Simulation summary

Calculations on Pu3AsO3 (R-3) with r²SCAN yield a nearest neighbours (Pu–O) of 2.33 Å and a nearest neighbours (Pu–As) of 2.99 Å. Calculations on tetragonal Cu₂RhSn (P4/mmm, tetragonal) with r²SCAN yield a nearest neighbours (Cu–Cu) of 2.70 Å and a nearest neighbours (Rh–Sn) of 2.70 Å. Calculations on monoclinic K₃CeAc₂O₆ (C2/m, monoclinic) with r²SCAN+U yield a nearest neighbours (Ce–O) of 2.44 Å, a nearest neighbours (Ac–O) of 2.54 Å and a nearest neighbours (K–O) of 2.84 Å. With r²SCAN+rVV10, we obtain for monoclinic C₂H₈CdN₄O₈Re₂S₂ (P2₁/c, monoclinic) a nearest neighbours (N–H) of 1.01 Å, a nearest neighbours (C–N) of 1.32 Å, a nearest neighbours (Re–O) of 1.72 Å, a nearest neighbours (C–S) of 1.73 Å and a nearest neighbours (Cd–O) of 2.39 Å. With r²SCAN+U+rVV10, we obtain for tetragonal InVI₂F (P4/mmm, tetragonal) a nearest neighbours (V–F) of 2.03 Å, a nearest neighbours (V–I) of 2.89 Å and a nearest neighbours (In–I) of 3.54 Å. Calculations on Mg2Cu5Zn (P4/mmm) with r²SCAN yield a nearest neighbours (Cu–Cu) of 2.57 Å, a nearest neighbours (Mg–Cu) of 2.57 Å and a nearest neighbours (Cu–Zn) of 2.60 Å. Calculations on tetragonal Zr₄Ag (I4/mmm, tetragonal) with r²SCAN yield a nearest neighbours (Zr–Ag) of 3.03 Å and a nearest neighbours (Zr–Zr) of 3.16 Å. Calculations on trigonal CaGaSn (P3m1, trigonal) with r²SCAN yield a nearest neighbours (Ga–Sn) of 2.67 Å and a nearest neighbours (Ca–Ga) of 3.12 Å.